At the HSE level, Ca₃Sn₂Se₂S₃ in I4/mmm shows a calculated minimum direct energy gap of 0.21 eV and a calculated band gap in the presence of spin-orbit coupling of 0.15 eV. According to HSE, LiBa₂Fe₂N₃ in C2/c has a calculated minimum direct energy gap of 1.60 eV. According to HSE, KNpF₈ in P4/nmm has a calculated minimum direct energy gap of 3.42 eV, a calculated band gap in the presence of spin-orbit coupling of 2.65 eV and a calculated lowest direct bandgap including spin-orbit interaction of 2.65 eV. At the HSE level, CrMoS₄ in P6̄m2 shows a calculated minimum direct energy gap of 0.59 eV. According to HSE, grossite (CaAl₄O₇) has a calculated minimum direct energy gap of 5.83 eV. According to HSE, Na₅US₅ in C2/m has a calculated minimum direct energy gap of 2.67 eV. According to HSE, C10H8N2OS2 in P-1 has a calculated minimum direct energy gap of 3.39 eV and a calculated band gap in the presence of spin-orbit coupling of 3.38 eV. At the HSE level, Ag₃CuF₆ in P2₁/c shows a calculated minimum direct energy gap of 1.63 eV. At the PBE0 level, pyrite-type RuSe₂ (r²SCAN-relaxed geometry) shows a calculated minimum direct energy gap of 2.08 eV. At the HSE level, BaMgTe₂ in Pnma shows a calculated minimum direct energy gap of 2.34 eV. At the HSE level, cubic diamond (C) shows a calculated minimum direct energy gap of 7.03 eV, a density ρ of 3.58 g cm⁻³ and an E_hull (compound itself excluded from the hull) of 63 meV/atom. In the lab, C (Fd-3m) shows a smallest direct gap of 7.4 eV (diamond, 300 K) and a density of 3.51 g/cm³ (cubic). At the HSE level, LaCuO3 in Pbcm shows a calculated minimum direct energy gap of 2.63 eV and a calculated band gap in the presence of spin-orbit coupling of 2.37 eV. At the r2SCAN+rVV10 level, Tl2SnTeS2 in Pnma shows a calculated minimum direct energy gap of 0.85 eV. According to HSE, LiCuTiO3 in R3c has a calculated minimum direct energy gap of 2.86 eV, a density ρ of 4.87 g cm⁻³ and an E_hull (compound itself excluded from the hull) of 255 meV/atom. According to HSE, BaMg₂S₃ in Cmcm has a calculated minimum direct energy gap of 3.86 eV. At the HSE level, Sm5DyN6 in C2/m (remark: 4f levels left out) shows a calculated minimum direct energy gap of 0.92 eV. According to r²SCAN, KRuIrO₆ in P312 has a calculated minimum direct energy gap of 0.27 eV and a calculated band gap in the presence of spin-orbit coupling of 0.16 eV. According to r2SCAN+U+rVV10, geminite (CuHAsO₄·H₂O) has a calculated minimum direct energy gap of 2.22 eV. At the HSE level, Fr2UBr6 in Fm-3m shows a calculated minimum direct energy gap of 3.16 eV. At the HSE level, Ba₄ZrOs₃O₁₂ in R3̄m shows a calculated minimum direct energy gap of 1.36 eV. At the HSE level, Na₂DyWO₄(PO₄) in Ibca (remark: 4f levels left out) shows a calculated minimum direct energy gap of 6.48 eV, a calculated band gap in the presence of spin-orbit coupling of 6.42 eV and a calculated lowest direct bandgap including spin-orbit interaction of 6.43 eV. At the HSE level, ScTaCo₂Sb₂ in Pmn2₁ shows a calculated minimum direct energy gap of 1.28 eV, a calculated band gap in the presence of spin-orbit coupling of 1.21 eV and a calculated lowest direct bandgap including spin-orbit interaction of 1.28 eV. According to HSE, NiCoO3 in P-1 has a calculated minimum direct energy gap of 2.09 eV. At the GW (G0W0@r2SCAN) level, Ba₃Te₂Se in P3̄m1 shows a calculated minimum direct energy gap of 3.44 eV, a quasiparticle renormalization factor Z at the VBM of 0.78, a CBM quasiparticle weight Z of 0.81, a calculated band gap in the presence of spin-orbit coupling of 2.82 eV and a calculated lowest direct bandgap including spin-orbit interaction of 3.23 eV.